{"formula": "IrNi3Si2", "sg": "Pmc21, No. 26", "xc": "DFT-r2SCAN", "cell volume (12 atoms) [Å³]": 138.7}
{"formula": "rhombohedral Bi2Se3", "sg": "R-3m", "xc": "HSE06+D3(BJ)", "cell volume (hexagonal axes, Z = 3) [Å³]": 409.0}
{"formula": "Ag3F2S", "sg": "Immm, No. 71", "xc": "DFT-PBEsol", "cell volume (12 atoms) [Å³]": 186.6}
{"formula": "Co2RhRu", "sg": "P2/m, No. 10", "xc": "DFT-PBEsol", "cell volume (4 atoms) [Å³]": 49.77}
{"formula": "Ac2AsHO2", "sg": "Cm, No. 8", "xc": "DFT (LDA)", "cell volume (Z = 2) [Å³]": 226.6}
{"formula": "SrZrO3", "sg": "P4mm", "xc": "rigid-ion Morse (force field)", "remark": "doubtful", "cell volume [Å³]": 71.91, "number of atoms in the cell": 5}
{"formula": "beryllium carbonate (BeCO3)", "sg": "R-3c, No. 167", "xc": "DFT-r2SCAN", "cell volume (hexagonal axes) [Å³]": 214.5, "number of atoms in the cell": 30, "volume per atom [Å³]": 7.150}
{"formula": "fcc La", "sg": "Fm-3m", "xc": "DFT-r2SCAN", "cell volume [Å³]": 148.7, "number of atoms in the cell": 4}